DFT results

RbF(100) (Fm-3m) deposited on Al5C3N(0001) (P6_3/mmc) by r²SCAN+rVV10 -> work of interfacial separation 0.498 J m-2, shortest distance across the interface 1.92 angstrom, potential step due to the interface dipole -3.73 eV
Ti8C5(01-12) (R-3m) deposited on GeTe(100) (Fm-3m) by r²SCAN+rVV10 (remark: this method failed a lab check: work of separation) -> work of interfacial separation 2.00 J m-2
Fm-3m NaF(100) on I23 Bi12GeO20(100) by r²SCAN+rVV10 -> work of interfacial separation 0.405 J m-2, shortest distance across the interface 2.20 angstrom, potential step due to the interface dipole -0.750 eV
GaAs(110) (F-43m) deposited on ZnSe(110) (F-43m) by r²SCAN+rVV10 -> work of separation (WoS) 1.35 J m-2, minimum film–substrate interatomic distance 2.40 angstrom, interface dipole barrier 0.01 eV
KrF2(101) (I4/mmm) deposited on Cu2CdGeS4(010) (Pmn2_1) by r²SCAN+rVV10 -> work of interfacial separation 0.94 J m-2, shortest distance across the interface 1.78 angstrom, potential step due to the interface dipole 2.37 eV
BaZrO3(110) (Pm-3m) deposited on Mg2GeO4(110) (Fd-3m) by r²SCAN+rVV10 -> work of interfacial separation 3.28 J m-2, shortest distance across the interface 1.77 angstrom, potential step due to the interface dipole -1.22 eV
P-3m1 Li2CeP2(0001) on Fm-3m ZrO2(111) by r²SCAN+rVV10 -> work of interfacial separation 0.65 J m-2, shortest distance across the interface 1.93 angstrom, potential step due to the interface dipole -1.23 eV
R-3m TlBiTe2(01-12) on Pbcm PbO(100) by r²SCAN+rVV10 -> work of interfacial separation 0.19 J m-2, shortest distance across the interface 3.62 angstrom, potential step due to the interface dipole 0.14 eV